Simulation summary

PET-OMat-S (machine-learned potential) gives Ni₃Pt₅Si₄ (nickel platinum silicide) (space group C2) a ΔHf of -0.59 eV per atom.

MACE-MPA-0 (machine-learned potential) gives Si₃NbHf₂N₆ (space group P3m1) a ΔHf of -0.72 eV per atom.

r2SCAN gives intermetallic NiPtAl₂ (space group Fm-3m) a ΔHf of -0.85 eV per atom.

r²SCAN+rVV10 gives C₁₅H₁₅FN₂O₂ (space group P-1) a ΔHf of -0.20 eV per atom.

r2SCAN predicts that Ta₂BBi (space group Cmcm) has a ΔHf of -0.29 eV per atom.

r2SCAN predicts that Rb₂LaNb₂O₇Cl (space group P4/mmm) has a ΔHf of -2.95 eV per atom.

r2SCAN gives Sr₂MgRh₄As₃ (strontium magnesium rhodium arsenide) (space group P-4m2) a ΔHf of -0.82 eV per atom.

LDA gives intermetallic MnFeCo₆Ga₄ (space group I4/mmm) (remark: doubtful: it includes the strain energy of another functional's geometry) a ΔHf of -0.21 eV per atom.

rMS-RPBEl predicts that Fe5Ga3 (space group Cmmm) (remark: doubtful: it includes the strain energy of another functional's geometry) has a ΔHf of -0.08 eV per atom.

r²SCAN+rVV10 gives K3LiHf2Te6 (space group C2/m) a ΔHf of -1.16 eV per atom.

PET-MAD-S 1.6 (machine-learned potential) predicts that Ca₄HgTe₄S (space group Immm) has a ΔHf of -1.59 eV per atom.

MS2 predicts that Nb₂CoIrSi₂ (niobium cobalt iridium silicide) (space group P-4m2) (superlattice, 2/2 stacking) (remark: doubtful: it includes the strain energy of another functional's geometry) has a ΔHf of -0.57 eV per atom.

rSCAN gives AgHgAlGaO4 (space group P-6m2) (2 + 2 superlattice) (remark: doubtful: it includes the strain energy of another functional's geometry) a ΔHf of -1.76 eV per atom.

vdW-DF predicts that SrMg₂AsSb (space group P3m1) has a ΔHf of -0.96 eV per atom.

r2SCAN predicts that Sr₃AsBr₃ (space group Pm-3m) has a ΔHf of -2.19 eV per atom.

r2SCAN predicts that intermetallic Sr₃Pd₃Ga₈ (space group C2/m) has a ΔHf of -0.58 eV per atom.

WC predicts that CuPd₄Se (copper palladium selenide) (space group C2/m) (remark: doubtful: it includes the strain energy of another functional's geometry) has a ΔHf of -0.06 eV per atom.

PET-OMAD-S (machine-learned potential) gives HgSn₂Se₂Te (space group P3m1) a ΔHf of -0.30 eV per atom.

r2SCAN predicts that HgWO₄ (mercury tungsten oxide) (space group C2/c) has a ΔHf of -1.71 eV per atom. When it is measured, the formation enthalpy is -937 kJ/mol (298 K).

r²SCAN+rVV10 gives BaSiP₂ (space group C2/c) a ΔHf of -0.90 eV per atom.

rev-vdW-DF2 gives ScTaS4 (space group P2/m) a ΔHf of -1.47 eV per atom.

r2SCAN gives rock-salt ScN (space group Fm-3m) a ΔHf of -2.18 eV per atom. When ScN (Fm-3m) is measured, the formation enthalpy is -68 kcal/mol, or -1.47 eV/atom (298 K).

PBEsol gives Ni9ZnGa2 (space group P4/mmm) a ΔHf of -0.25 eV per atom.

r²SCAN+U gives Cs4RbPu3O12 (space group I4/mmm) a ΔHf of -2.41 eV per atom.

PET-OMat-S (machine-learned potential) gives Ba2ZnBiSb (space group Cmc21) a ΔHf of -0.76 eV per atom.

r2SCAN gives intermetallic ScNbPd₆ (space group P4/mmm) a ΔHf of -0.66 eV per atom.

r²SCAN+rVV10 gives AgInAl₄Se₈ (silver indium aluminum selenide) (space group C2) a ΔHf of -0.86 eV per atom.

r2SCAN predicts that FeHf₄S₈ (iron hafnium sulfide) (space group C2/m) has a ΔHf of -1.61 eV per atom.

LDA gives NaIrS₂ (sodium iridium sulfide) (space group R-3m) a ΔHf of -0.82 eV per atom.

r2SCAN gives K₂ZnSi (potassium zinc silicide) (space group Cmcm) a ΔHf of -0.10 eV per atom.

rVV10 gives La₂YTl₃Se₆ (lanthanum yttrium thallium selenide) (space group C2/m) (remark: doubtful: it includes the strain energy of another functional's geometry) a ΔHf of -1.42 eV per atom.

r2SCAN predicts that Rh₂CuGe (rhodium copper germanide) (space group Fm-3m) has a ΔHf of -0.39 eV per atom.